First-principles data

At the r2SCAN + spin-orbit coupling level, electron carriers in CdCl3K (space group Pnma) shows a highest power factor over relaxation time (300 K) of 2.7 ×10¹⁰ W/(m K² s), a highest power factor over relaxation time (600 K) of 7.4 ×10¹⁰ W/(m K² s) and a highest power factor over relaxation time (900 K) of 12 ×10¹⁰ W/(m K² s).
At the r2SCAN + spin-orbit coupling level, electron carriers in α-O6P2Zn shows a highest power factor over relaxation time (300 K) of 2.9 ×10¹⁰ W/(m K² s), a highest power factor over relaxation time (600 K) of 7.9 ×10¹⁰ W/(m K² s) and a highest power factor over relaxation time (900 K) of 14 ×10¹⁰ W/(m K² s).
According to r2SCAN + spin-orbit coupling, electron carriers in Ag3Al2InSe6 (space group I-4) has a highest power factor over relaxation time (300 K) of 1.5 ×10¹⁰ W/(m K² s), a highest power factor over relaxation time (600 K) of 4.1 ×10¹⁰ W/(m K² s) and a highest power factor over relaxation time (900 K) of 6.9 ×10¹⁰ W/(m K² s).
According to HSE06 + spin-orbit coupling, electron carriers in O10P2Sn5 (space group P-1) has a highest power factor over relaxation time (300 K) of 4.4 ×10¹⁰ W/(m K² s), a highest power factor over relaxation time (600 K) of 7.9 ×10¹⁰ W/(m K² s) and a highest power factor over relaxation time (900 K) of 10 ×10¹⁰ W/(m K² s).
According to r2SCAN + spin-orbit coupling, electrons in Cu3AsSeS3 (space group Cm) (remark: The undoped crystal's own electrons and holes change the coefficient by 10 μV/K or more up to 10²⁰ per cm³ at 300 K, up to 10²⁰ at 600 K and up to 10²¹ at 900 K, and the second set's often at heavier doping and lower temperature too. Those values, of which some even have their sign reversed, hang on the overlap, and on giving electrons and holes the same relaxation time. r2SCAN can close a real gap. HSE06 gives these bands a gap of 0.39 eV) has a highest power factor over relaxation time (300 K) of 2.8 ×10¹⁰ W/(m K² s), a highest power factor over relaxation time (600 K) of 9.7 ×10¹⁰ W/(m K² s) and a highest power factor over relaxation time (900 K) of 11 ×10¹⁰ W/(m K² s).
According to r2SCAN + spin-orbit coupling, electron carriers in IrScSi (space group Pnma) (remark: The undoped crystal's own electrons and holes change the coefficient by 10 μV/K or more up to 10²¹ per cm³ at 300 K, up to 10²¹ at 600 K and up to 10²¹ at 900 K, and the second set's often at heavier doping and lower temperature too. Those values hang on the overlap, and on giving electrons and holes the same relaxation time. HSE06 gives these bands no gap) has a highest power factor over relaxation time (300 K) of 0.60 ×10¹⁰ W/(m K² s), a highest power factor over relaxation time (600 K) of 1.8 ×10¹⁰ W/(m K² s) and a highest power factor over relaxation time (900 K) of 3.0 ×10¹⁰ W/(m K² s).
According to r2SCAN + spin-orbit coupling, hole transport in Pd5SiSn (space group P4/mmm) (remark: The undoped crystal's own electrons and holes change the coefficient by 10 μV/K or more up to 10²⁰ per cm³ at 300 K, up to 10²¹ at 600 K and up to 10²¹ at 900 K, and the second set's often at heavier doping and lower temperature too. Those values hang on the overlap, and on giving electrons and holes the same relaxation time) has a highest power factor over relaxation time (300 K) of 1.6 ×10¹⁰ W/(m K² s), a highest power factor over relaxation time (600 K) of 5.3 ×10¹⁰ W/(m K² s) and a highest power factor over relaxation time (900 K) of 9.2 ×10¹⁰ W/(m K² s).
At the r2SCAN + spin-orbit coupling level, holes in Ca6Sn2NF (space group Fm-3m) (remark: The undoped crystal's own electrons and holes change the coefficient by 10 μV/K or more up to 10¹⁸ per cm³ at 600 K and up to 10¹⁹ at 900 K, and the second set's often at heavier doping and lower temperature too. Those values hang on the gap, and on giving electrons and holes the same relaxation time. r2SCAN usually makes a gap too narrow. HSE06 gives these bands a gap of 0.51 eV) shows a highest power factor over relaxation time (300 K) of 4.3 ×10¹⁰ W/(m K² s), a highest power factor over relaxation time (600 K) of 18 ×10¹⁰ W/(m K² s) and a highest power factor over relaxation time (900 K) of 39 ×10¹⁰ W/(m K² s).
At the HSE06 + spin-orbit coupling level, electron carriers in As4Hf2NiPd3Zr (space group Pm) shows a highest power factor over relaxation time (300 K) of 1.0 ×10¹⁰ W/(m K² s), a highest power factor over relaxation time (600 K) of 3.5 ×10¹⁰ W/(m K² s) and a highest power factor over relaxation time (900 K) of 5.4 ×10¹⁰ W/(m K² s).
At the HSE06 + spin-orbit coupling level, hole transport in F6Li2Si (space group P321) (remark: The holes are so heavy that they may hop rather than move in bands, which the calculation assumes) shows a highest power factor over relaxation time (300 K) of 8.4 ×10¹⁰ W/(m K² s), a highest power factor over relaxation time (600 K) of 6.9 ×10¹⁰ W/(m K² s) and a highest power factor over relaxation time (900 K) of 5.8 ×10¹⁰ W/(m K² s).
According to r2SCAN + spin-orbit coupling, holes in Ba3LaIrO6 (space group R-3c) (remark: The holes are so heavy that they may hop rather than move in bands, which the calculation assumes) has a highest power factor over relaxation time (300 K) of 5.7 ×10¹⁰ W/(m K² s), a highest power factor over relaxation time (600 K) of 4.8 ×10¹⁰ W/(m K² s) and a highest power factor over relaxation time (900 K) of 3.9 ×10¹⁰ W/(m K² s).
According to HSE06 + spin-orbit coupling, electron carriers in ordered GaSb0.75As0.25 (space group P-43m) has a highest power factor over relaxation time (300 K) of 1.5 ×10¹⁰ W/(m K² s), a highest power factor over relaxation time (600 K) of 5.3 ×10¹⁰ W/(m K² s) and a highest power factor over relaxation time (900 K) of 13 ×10¹⁰ W/(m K² s).
At the HSE06 + spin-orbit coupling level, holes in AgCuAl2O4 (space group P-6m2) shows a highest power factor over relaxation time (300 K) of 28 ×10¹⁰ W/(m K² s), a highest power factor over relaxation time (600 K) of 54 ×10¹⁰ W/(m K² s) and a highest power factor over relaxation time (900 K) of 68 ×10¹⁰ W/(m K² s).
At the HSE06 + spin-orbit coupling level, holes in BaCaTe4 (space group P4/nbm) shows a highest power factor over relaxation time (300 K) of 3.8 ×10¹⁰ W/(m K² s), a highest power factor over relaxation time (600 K) of 10 ×10¹⁰ W/(m K² s) and a highest power factor over relaxation time (900 K) of 17 ×10¹⁰ W/(m K² s).
At the HSE06 + spin-orbit coupling level, hole transport in Ag2GeS3 (space group Imm2) shows a highest power factor over relaxation time (300 K) of 9.8 ×10¹⁰ W/(m K² s), a highest power factor over relaxation time (600 K) of 20 ×10¹⁰ W/(m K² s) and a highest power factor over relaxation time (900 K) of 26 ×10¹⁰ W/(m K² s).
According to r2SCAN + spin-orbit coupling, hole transport in NbSbSi (space group P4/nmm) (remark: The undoped crystal's own electrons and holes change the coefficient by 10 μV/K or more up to 10²¹ per cm³ at 300 K, up to 10²¹ at 600 K and up to 10²¹ at 900 K, and the second set's often at heavier doping and lower temperature too. Those values, of which some even have their sign reversed, hang on the overlap, and on giving electrons and holes the same relaxation time. HSE06 gives these bands no gap) has a highest power factor over relaxation time (900 K) of 0.14 ×10¹⁰ W/(m K² s).
According to HSE06 + spin-orbit coupling, electron carriers in anti-Ruddlesden-Popper Ca4OSb2 has a highest power factor over relaxation time (300 K) of 2.7 ×10¹⁰ W/(m K² s), a highest power factor over relaxation time (600 K) of 10 ×10¹⁰ W/(m K² s) and a highest power factor over relaxation time (900 K) of 23 ×10¹⁰ W/(m K² s).
At the HSE06 + spin-orbit coupling level, hole transport in pyrochlore Ge2In2O7 shows a highest power factor over relaxation time (300 K) of 33 ×10¹⁰ W/(m K² s), a highest power factor over relaxation time (600 K) of 39 ×10¹⁰ W/(m K² s) and a highest power factor over relaxation time (900 K) of 38 ×10¹⁰ W/(m K² s).
At the HSE06 + spin-orbit coupling level, electron carriers in AsS2 (space group P-1) shows a highest power factor over relaxation time (300 K) of 19 ×10¹⁰ W/(m K² s), a highest power factor over relaxation time (600 K) of 44 ×10¹⁰ W/(m K² s) and a highest power factor over relaxation time (900 K) of 67 ×10¹⁰ W/(m K² s).
At the HSE06 + spin-orbit coupling level, electron carriers in F2HNa (space group R-3m) shows a highest power factor over relaxation time (300 K) of 3.3 ×10¹⁰ W/(m K² s), a highest power factor over relaxation time (600 K) of 9.3 ×10¹⁰ W/(m K² s) and a highest power factor over relaxation time (900 K) of 17 ×10¹⁰ W/(m K² s).
According to HSE06 + spin-orbit coupling, holes in Bi3O5 (space group P-1) has a highest power factor over relaxation time (300 K) of 12 ×10¹⁰ W/(m K² s), a highest power factor over relaxation time (600 K) of 18 ×10¹⁰ W/(m K² s) and a highest power factor over relaxation time (900 K) of 18 ×10¹⁰ W/(m K² s).
According to HSE06 + spin-orbit coupling, hole transport in Cu3S2Se2V (space group Cmm2) has a highest power factor over relaxation time (300 K) of 15 ×10¹⁰ W/(m K² s), a highest power factor over relaxation time (600 K) of 40 ×10¹⁰ W/(m K² s) and a highest power factor over relaxation time (900 K) of 60 ×10¹⁰ W/(m K² s).
According to HSE06 + spin-orbit coupling, electron carriers in Ge2O5Sr (space group C2/c) has a highest power factor over relaxation time (300 K) of 2.4 ×10¹⁰ W/(m K² s), a highest power factor over relaxation time (600 K) of 6.8 ×10¹⁰ W/(m K² s) and a highest power factor over relaxation time (900 K) of 12 ×10¹⁰ W/(m K² s).
At the HSE06 + spin-orbit coupling level, electron carriers in CeHf3O8 (space group P1) (remark: The electrons are so heavy that they may hop rather than move in bands, which the calculation assumes) shows a highest power factor over relaxation time (300 K) of 1.3 ×10¹⁰ W/(m K² s), a highest power factor over relaxation time (600 K) of 0.91 ×10¹⁰ W/(m K² s) and a highest power factor over relaxation time (900 K) of 0.68 ×10¹⁰ W/(m K² s).